CsKAgSb (P2_1/m) by PBEsol (remark: doubtful) → hole conductivity effective mass (directional harmonic mean) 1.733 m₀
Ge2O3 (P21/c) by BLYP → hole conductivity effective mass (directional harmonic mean) 1.806 m₀
Mg3Sn2ZnO6 (P4mm), under 3 GPa pressure by LDA → hole conductivity effective mass (directional harmonic mean) 1.748 m₀
Cd2SnSiAsSb3 (P1) by HSE06 → hole conductivity effective mass (directional harmonic mean) 0.093 m₀, excess enthalpy over a mechanical mixture of C2 Cd2Sn2AsSb3 and C2 Cd2Si2AsSb3 2.183 meV atom⁻¹
Li2CaPbBr6 (R3) by TASK → hole conductivity effective mass (directional harmonic mean) 2.139 m₀
Mg4ZnSeTe4 (Cm), +2.25% biaxial strain in (001), no Poisson relaxation by HSE06 (remark: doubtful) → hole conductivity effective mass (directional harmonic mean) 0.422 m₀
KAuP2 (Cm) by TM → hole conductivity effective mass (directional harmonic mean) 0.643 m₀
AgAlTe2 (P-4m2) by r²SCAN → hole conductivity effective mass (directional harmonic mean) 0.290 m₀, shear modulus (VRH average) 16.92 GPa, Hill Young's modulus EH 45.43 GPa, elastic stiffness coefficient c11 78.60 GPa, elastic stiffness coefficient c12 25.22 GPa
Na2MnGeS4 (I-4) by PBEsol → hole conductivity effective mass (directional harmonic mean) 4.853 m₀, highest phonon frequency at q = 0 for the cell used in the calculation 379.2 cm-1, largest local magnetic moment (spin contribution) 4.013 μ_B
In2AlGaSe6 (P1), uniaxial ε_[001] = +2.25%, ε⊥ = 0 by BEEF-vdW (remark: doubtful) → hole conductivity effective mass (directional harmonic mean) 0.466 m₀
MnGa2O4 (C2/m) by PBEsol (remark: not the ground state; doubtful: the gap is so narrow that the bands may be inverted) → hole conductivity effective mass (directional harmonic mean) 1.517 m₀
GdY3Lu4O12 (Pm) by r²SCAN → hole conductivity effective mass (directional harmonic mean) 1.043 m₀, largest local magnetic moment (spin contribution) 6.915 μ_B